{"formula": "Bi4SnIn2Cd", "sg": "#121", "xc": "r²SCAN+rVV10", "net moment [μB per atom]": 0.0}
{"formula": "Ti17AlO36", "sg": "#119", "xc": "r²SCAN+U", "remark": "the magnetic order is undecided", "net moment [μB per atom]": 0.0}
{"formula": "Pu2URb3Se6", "sg": "#12", "xc": "r²SCAN+rVV10", "net moment [μB per atom]": 1.1}
{"formula": "Bi2MnZr6", "sg": "#189", "xc": "vdW-DF-cx", "net moment [μB per atom]": 0.0}
{"formula": "Ac3NbO6Cl3", "sg": "P21/m", "xc": "DFT-r2SCAN", "net moment [μB per atom]": 0.1}
{"formula": "LaYAu2", "sg": "Amm2", "xc": "DFT-r2SCAN", "net moment [μB per atom]": 0.0}
{"formula": "MoMg2Li3O6", "sg": "#12", "xc": "r²SCAN+U", "net moment [μB per atom]": 0.0}
{"formula": "laihunite (Fe3Si2O8)", "xc": "r²SCAN+U", "net moment [μB per atom]": 0.0}
{"formula": "C15 PuCo2", "sg": "Fd-3m", "xc": "DFT-r2SCAN", "net moment [μB per atom]": 1.0}
{"formula": "Bi2LaLi", "sg": "#129", "xc": "DFT-r2SCAN", "net moment [μB per atom]": 0.0}
{"formula": "TaVC2", "case": "film, in (100) orientation,, thickness ≈ 13 Å, Cr substituted for the outermost V", "xc": "DFT-PBEsol", "remark": "doubtful", "net moment [μB per atom]": 0.1}
{"formula": "Co3N", "sg": "P6322", "case": "-0.75% biaxial strain in the (11-20) plane", "xc": "DFT-PBEsol", "net moment [μB per atom]": 0.6}
{"formula": "RuRhBa2O6", "sg": "#12", "xc": "DFT-r2SCAN", "net moment [μB per atom]": 0.0}
{"formula": "Ca2Ni9O13", "sg": "C2/m", "xc": "r²SCAN+U", "net moment [μB per atom]": 0.4}
{"formula": "ReTa2S6", "sg": "#8", "xc": "optB86b-vdW", "net moment [μB per atom]": 0.0}
{"formula": "Mo7Mg3O24", "sg": "#4", "xc": "r²SCAN+U", "net moment [μB per atom]": 0.0}
{"formula": "Ga3IrTh5P3", "sg": "#156", "xc": "DFT-r2SCAN", "net moment [μB per atom]": 0.0}
{"formula": "C5H9Cl2O3V", "sg": "C2/c", "xc": "r²SCAN+rVV10", "net moment [μB per atom]": 0.0}
{"formula": "Nb2MnN3", "sg": "#182", "xc": "DFT-r2SCAN", "net moment [μB per atom]": 0.0}
{"formula": "CeLaN2", "sg": "#166", "xc": "DFT-r2SCAN", "remark": "the magnetic order is undecided", "net moment [μB per atom]": 0.0}
{"formula": "La4IrO7", "sg": "C2/m", "xc": "DFT-r2SCAN", "remark": "the magnetic order is undecided", "net moment [μB per atom]": 0.0}
{"formula": "Sr2TiGaN", "sg": "P4/mmm", "xc": "DFT-PBEsol", "net moment [μB per atom]": 0.2}
{"formula": "In4Mg4Ca3", "sg": "#71", "xc": "DFT-r2SCAN", "net moment [μB per atom]": 0.0}
{"formula": "Ni4PdCo2(11-20) slab", "sg": "#160", "case": "t_film = 3.8 Å", "xc": "DFT-r2SCAN", "net moment [μB per atom]": 1.1}